formula  symmetry  case  functional  remark  vacuum work function [eV]
Ba3Ge2N2(101)  P2_1/m, monoclinic  -  r2SCAN meta-GGA  -  2.3
TaZr2Se5Te  Cm, monoclinic  2D sheet, 2 layers  HSE06+D3(BJ)  doubtful  5.0
Al5Te4Se4(100)  F-43m, cubic  -  r2SCAN meta-GGA  -  5.8
InMg2Sr3(11-20)  P-3m1, trigonal  top layer InMg2Sr3, then InMg2Sr3  r2SCAN meta-GGA  -  2.9
Ti4Co  I4/m  (100) surface, 3.5 Å film  DFT-LDA  -  3.5
SnAg2(100)  I4/mmm, tetragonal  7.3 Å film  r2SCAN+SOC  -  4.3
PdFeNi2O6(10-11)  R3, rhombohedral  top layer Ni, then O  r2SCAN meta-GGA  -  4.7
PbHgEu(10-10)  P6_3mc, hexagonal  4.3 Å film  r2SCAN meta-GGA  -  3.7